Calculated properties

Calculations on intermetallic Lu3ScNi2Ga2 (I4mm) with r2SCAN yield a unit-cell volume (Z = 2) of 301.2 Å³.
With HSE06, we obtain for LiSiBO4 (I-4) a unit-cell volume (14 atoms) of 131.7 Å³.